Formula	Space group	Theory	Result
Au2CuGa3Sn3Zr3	#2	MS-PBEl	unit cell volume (Z = 1) 223.6 Å³
AlN3SiSr	#4	HSE06	unit cell volume (Z = 2) 146.0 Å³; volume per atom 12.17 Å³
Li2Na2NpO5	#8	PBEsol	unit cell volume (Z = 2) 231.2 Å³
CuAsTe	Pnma	r²SCAN+rVV10	unit cell volume (Z = 4) 291.8 Å³; volume per atom 24.32 Å³
c-S2Ti	-	PET-OMAD-S (machine-learned potential)	unit cell volume (48 atoms) 885.7 Å³
ReS4Sn	#10	r²SCAN+rVV10	unit cell volume 121.6 Å³; number of atoms in the cell 6; volume per atom 20.26 Å³
AsBaO6Sb	#149	HSE06	unit cell volume 131.4 Å³; number of formula units Z 1
OV	#160	r²SCAN+U	unit cell volume (hexagonal axes, 48 atoms) 490.1 Å³; volume per atom 10.21 Å³
Cu11GeS15Se3Zn6	#157	r²SCAN	unit cell volume (36 atoms) 672.8 Å³
K4Sn	#229	r²SCAN+rVV10	unit cell volume (10 atoms) 586.6 Å³; volume per atom 58.66 Å³
Heusler Cu2HfAl	Fm-3m	r²SCAN	unit cell volume 232.8 Å³; number of atoms in the cell 16
PtTiY	#129	rSCAN	unit cell volume 129.1 Å³; number of formula units Z 2
HoMn6Sn6	#191	PBE	unit cell volume 230.6 Å³; number of atoms in the cell 13
Mg3P8Te3	P21/m	r²SCAN+rVV10	unit cell volume 759.1 Å³; number of atoms in the cell 28; volume per atom 27.11 Å³
SSb4Se5	#11	r²SCAN+rVV10	unit cell volume 549.8 Å³; number of formula units Z 2; volume per atom 27.49 Å³
Cs2YbBr3Cl	Immm	PBEsol	unit cell volume (Z = 2) 523.4 Å³; volume per atom 37.39 Å³